K4HI2Cl (space group P2/m) was studied in r²SCAN+rVV10, where its energy separation between the two highest valence bands equals 0.42 eV.
Within r²SCAN, calcium oxide (space group P63/mmc) is found to have an energy separation between the two highest valence bands of 0.87 eV.
keatite silica was studied in r²SCAN, where its energy separation between the two highest valence bands equals 0.00 eV.
Within r²SCAN, Ba3Al10GeO20 (space group C2/m) is found to have an energy separation between the two highest valence bands of 0.04 eV.
Within r²SCAN+rVV10, K2PbTh2Te6 (space group C2/m) is found to have an energy separation between the two highest valence bands of 0.14 eV.
CuAs4S3Cl (space group Pbcm) was studied in r²SCAN+rVV10, where its energy separation between the two highest valence bands equals 0.01 eV.
K2PtC2 (space group P-3m1) was studied in r²SCAN, where its energy separation between the two highest valence bands equals 0.00 eV.
Within r²SCAN, cubic cesium perchlorate is found to have an energy separation between the two highest valence bands of 0.00 eV.
LaGaF6 (space group Fm-3m) was studied in r²SCAN, where its energy separation between the two highest valence bands equals 0.00 eV.
Within r²SCAN, KNa3MoO5 (space group C2/m) is found to have an energy separation between the two highest valence bands of 0.01 eV.
Within r²SCAN+rVV10, C2H8N4O6Zn (space group P-1) is found to have an energy separation between the two highest valence bands of 0.02 eV.
Bi2Pd(SeO3)4 (space group P21/c) was studied in r²SCAN, where its energy separation between the two highest valence bands equals 0.00 eV.
SrGe2P2 (space group P42mc) was studied in r²SCAN, where its energy separation between the two highest valence bands equals 0.93 eV.
TlInF3 (space group I4/mmm) was studied in r²SCAN, where its energy separation between the two highest valence bands equals 1.68 eV.
Ca4PI5 (space group C2/m) was studied in r²SCAN+rVV10, where its energy separation between the two highest valence bands equals 0.13 eV.
InRhF6 (space group R-3) was studied in r²SCAN, where its energy separation between the two highest valence bands equals 0.00 eV.